Crystal; Symmetry; System; Theory; Remark; Result; experimental value
Y2PdAs2(11-20) surface; P6_3mc, #186; slab thickness = 8.5 Å; DFT (r2SCAN); doubtful: it includes the strain energy of another functional's geometry; γ_surf 1.29 J/m^2; -
Fe5Pt4; I4/mmm, #139; spin-unpolarized; DFT (PBEsol); -; "a-axis lattice constant 7.749 Å; c lattice constant 3.671 Å; calculated density 15.96 g/cm³; mean distance to the closest neighbouring atom 2.433 Å"; -
Ga2AlTe3; C2/m, #12; free holes; r²SCAN+SOC; -; "thermopower S with 1e+18 carriers/cm³ at 900 K 633 μV/K; thermopower S with 1e+19 carriers/cm³ at 900 K 435 μV/K; thermopower S with 1e+20 carriers/cm³ at 900 K 242 μV/K; thermopower S with 1e+21 carriers/cm³ at 900 K 86 μV/K"; -
Ag3WO3F3; R3, #146; -; hybrid DFT (HSE06); -; "calculated lowest direct bandgap 3.64 eV; calculated band-gap energy (incl. SOC) 3.13 eV; calculated lowest direct energy gap with spin–orbit effects 3.54 eV"; -
WMoS2Te2; -; neutral S_Te center (next to 2 Mo and 1 W) in a sheet, supercell size: 36 atoms; DFT (PBEsol); doubtful; electron affinity χ 3.34 eV; -
ScHf3TiMoN6; C2, #5; -; DFT (r2SCAN); -; "modulus of elasticity in shear 144 GPa; modulus of elasticity 365 GPa"; -
Mg3V2O8; Cmce, #64; Cr_V center; the study of a defect (r²SCAN, against HSE06's band edges); -; defect formation energy for a midgap Fermi level, minimized over the allowed atomic chemical potentials 0.33 eV; -
C12H12I4CuN2; P-1, #2; -; HSE06+D3(BJ); -; heat of formation -0.14 eV per atom; -
Pt4In3Sn; I4/mmm, #139; -; DFT (PBEsol); -; lowest ω_opt(Γ) (< 0 if imaginary) 40.94 cm-1; -
C13H9NO2; P21; -; r²SCAN+rVV10; -; "principal component of the electric field gradient at the nitrogen site -7.63 ×10²¹ V/m²; N-site field-gradient asymmetry parameter 0.32; modulus of the nitrogen nuclear quadrupole coupling e²Qq/h 3.77 MHz; highest N NQR frequency 3.13 MHz"; -
Ta4SiC2; Cmcm; (131) surface; DFT (r2SCAN); -; γ_surf 2.30 J/m^2; -
Pt6Zn8Al(10-11) surface; R-3, #148; slab thickness = 11.7 Å; r²SCAN+rVV10; -; electronic DOS in a window of about ±0.2 eV centered on the Fermi energy 0.342 states/eV per atom; -
SrAlON; Pca21; -; DFT (r2SCAN); -; "wavenumber of the most intense infrared band 715 cm-1; intensity of the strongest infrared line 651 km/mol; total IR intensity 3205 km/mol; maximum polar-mode LO frequency ωLO 851 cm-1"; -
Ta5Ge; Cmmm, #65; -; DFT (r2SCAN); -; "NN Ta–Ta separation 2.79 Å; Ta–Ge nearest-neighbor distance 2.82 Å"; -
La2SnSb2Te2Se(001) surface; P4/nmm, #129; -; r²SCAN+rVV10; -; work function φ 4.56 eV; -
Bi2Po2Se; R-3m, #166; -; r²SCAN+rVV10; -; "ΔE_hull 0.0 meV per atom; cohesive energy (E_coh) 2.81 eV per atom; calculated density 8.90 g/cm³; ΔHf (incl. SOC) -0.186 eV per atom"; -
Ba2SrC6F5; P3m1, #156; -; DFT (r2SCAN); -; "modulus of elasticity in shear 51 GPa; modulus of elasticity 132 GPa"; -
BaPd2Cu3; P6/mmm; -; DFT (r2SCAN); -; "ε″ (interband, 0.5 eV) 3.5; ε″ (interband, 0.75 eV) 14; ε″ (interband, 1 eV) 24; ε″ (interband, 1.25 eV) 26; ε″ (interband, 1.5 eV) 24; ε″ (interband, 2 eV) 13"; -
K2(N3)Br(10-14) surface; R-3m, #166; -; RPBE; relaxed again to a volume 11% larger than its try's; Ead of H using RPBE 1.08 eV; -
MnIrAsO6; P-31c, #163; -; r²SCAN+U; -; Fermi-level density of states g(EF) in the presence of SOC 0.19 per eV per atom; -
MgGeP2O8; C2/m; -1% uniaxial strain along [001]; DFT (PBEsol); -; "lowest ω_opt(Γ) (< 0 if imaginary) 155.3 cm-1; ⟨ε∞⟩ 3.132; directionally averaged long-wavelength refractive index 1.770"; -
D019 WCo3; P63/mmc; -3% biaxial strain in the (10-10) plane; CHGNet 0.3.0 (machine-learned potential); -; lowest ω_opt(Γ) (< 0 if imaginary) 76.69 cm-1; -
MgZnSSe; P2/m; at 3 GPa; DFT (r2SCAN); -; volume per atom 17.6 A^3/atom; -
SrTb2Se4; Pnma; -; r²SCAN+rVV10; 4f levels left out; "ΔE_hull 0.0 meV per atom; calculated density 6.20 g/cm³"; density 6.14 g/cm³ (CaFe2O4 type, X-ray density)
Sr2CdAs2; Cmc2_1, #36; -; r²SCAN+SOC; The undoped crystal's own electrons and holes change the coefficient by 10 μV/K or more up to 10¹⁸ per cm³ at 900 K, and the second set's often at heavier doping and lower temperature too. Those values hang on the gap, and on giving electrons and holes the same relaxation time. r2SCAN usually makes a gap too narrow. HSE06 gives these bands a gap of 1.19 eV; "undoped thermopower at 600 K with ∇T along a -152 μV/K; undoped thermopower at 900 K with ∇T along a -145 μV/K; intrinsic Sbb(600 K) -606 μV/K; intrinsic Sbb(900 K) -410 μV/K; Seebeck tensor component Scc at 600 K without doping -719 μV/K; Seebeck tensor component Scc at 900 K without doping -484 μV/K"; -
CsCuFeF6; P1; -; hybrid DFT (HSE06); -; calculated lowest direct bandgap 4.04 eV; -
distorted antiperovskite Ca3AsN; -; -; DFT (r2SCAN); -; "effective hole mass parallel to a 0.44 mₑ; mh* (∥ c) 0.58 mₑ; effective hole mass parallel to b 0.61 mₑ"; -
La6Rh4Pd; I-42m, #121; -; DFT (r2SCAN); -; "principal component of the electric field gradient at the rhodium site -7.26 ×10²¹ V/m²; Rh-site field-gradient asymmetry parameter 0.60; principal component of the electric field gradient at the palladium site -17.5 ×10²¹ V/m²; Pd-site field-gradient asymmetry parameter 0.00; modulus of the palladium nuclear quadrupole coupling e²Qq/h 279 MHz; highest Pd NQR frequency 83.7 MHz"; -
Pnnm CuSe2(101) on P3m1 CuScS2(11-20); -; -; r²SCAN+rVV10; -; "shortest nearest-neighbour distance across the interface 2.37 Å; interfacial dipole energy 0.265 eV"; -
AgCrZrS4; Imma; at 300 K; DFT (r2SCAN); -; "a-axis phonon thermal conductivity κph 2.5 W/(m K); phonon thermal conductivity along b 2.7 W/(m K); lattice thermal conductivity κl in the c direction 1.6 W/(m K)"; -
anatase-type SnO2; I41/amd; -; DFT (r2SCAN); -; "ΔE_hull 86 meV per atom; cohesive energy (E_coh) 4.76 eV per atom; calculated density 6.13 g/cm³; ΔHf (incl. SOC) -1.775 eV per atom"; "SnO2 (rutile, P42/mnm): formation enthalpy -138.8 kcal/mol; SnO2 (tetragonal, P42/mnm): cohesive energy 4.77 eV per atom (atomization enthalpy at 298 K, thermochemical cycle), density 7 g/cm³"
AlTi2VO6; P1, #1; -; r²SCAN+U; -; "B/G 2.29; longitudinal sound velocity vL 8.73 km/s; shear wave velocity 4.59 km/s; mean sound speed 5.13 km/s; Debye temp. 709 K; minimum lattice thermal conductivity 2.1 W/(m K)"; -